DFT results

PBEsol predicts that Sr2PdTiO6 (C2/m) has a net magnetic moment of 0.00 μB per formula unit.
r2SCAN predicts that In1 La6 Sn2 (P6̄2m, No. 189) has a net magnetic moment of 4.99 μB per formula unit.
r2SCAN gives Pd2AgGa (P4/mmm) a net magnetic moment of 0.00 μB per formula unit.
r2SCAN+rVV10 predicts that Br3 Cl1 Cu1 Mg1 (Cm, No. 8) (remark: another spin order may be lower) has a net magnetic moment of 1.00 μB per formula unit.
r2SCAN+rVV10 predicts that As3 Co1 Cu2 Ge1 (P2/c, No. 13) has a net magnetic moment of 0.00 μB per formula unit.
r2SCAN predicts that C4 Hf1 Ti3 (R3̄m, No. 166) has a net magnetic moment of 0.00 μB per formula unit.
PBE gives Ag1 Co1 Cu2 (P4/mmm, No. 123) (remark: another spin order may be lower) a net magnetic moment of 1.68 μB per formula unit.
r2SCAN predicts that Ba1 Ge8 H6 La6 Mg4 Sc4 Sr1 (P4mm, No. 99) has a net magnetic moment of 0.00 μB per formula unit.
r2SCAN predicts that Fe3Co (P4/mmm) has a net magnetic moment of 9.89 μB per formula unit.
PBEsol gives Co1 Hf2 Mn3 (R3̄m, No. 166) a net magnetic moment of 1.50 μB per formula unit.
r2SCAN gives CsMoN2 (Fd-3m) a net magnetic moment of 0.00 μB per formula unit.
LDA predicts that Fe1 I6 Ti1 (R3, No. 146) (remark: doubtful; another spin order may be lower) has a net magnetic moment of 4.0 μB per formula unit.
revTPSS gives Pt4Ag4Ga (C2/m) a net magnetic moment of 0.00 μB per formula unit.
r2SCAN gives Pd6AuZn (Fm-3m) a net magnetic moment of 0.00 μB per formula unit.
r2SCAN gives Ba2 H4 La3 P3 (I4/mmm, No. 139) a net magnetic moment of 0.00 μB per formula unit.
PBE+U gives MgMnSc4Se8 (F-43m) a net magnetic moment of 5.00 μB per formula unit.
r2SCAN+rVV10 predicts that HgHfF6 (R-3) has a net magnetic moment of 0.00 μB per formula unit.
r2SCAN+U predicts that cubic perovskite AgNiF₃ (Pm3̄m, No. 221) has a net magnetic moment of 0.00 μB per formula unit.
r2SCAN gives Cr2 Hg1 S1 Se3 (Imm2, No. 44) a net magnetic moment of 6.00 μB per formula unit.
PBEsol predicts that Cs1 Fe2 P1 Sb1 (Cmcm, No. 63) (remark: another spin order may be lower) has a net magnetic moment of 1.23 μB per formula unit.
r2SCAN predicts that As1 Te3 V3 (P6₃/m, No. 176) has a net magnetic moment of 0.00 μB per formula unit.
PBE gives I4 K1 Ni1 (P1̄, No. 2) a net magnetic moment of 0.03 μB per formula unit.
HISS predicts that As6 C6 Mn2 Ru1 (P3̄1m, No. 162) (remark: another spin order may be lower) has a net magnetic moment of 10.00 μB per formula unit.
r2SCAN gives C1 Fe2 Ga2 Th1 (P4/mmm, No. 123) (remark: the magnetic order is undecided) a net magnetic moment of 4.18 μB per formula unit.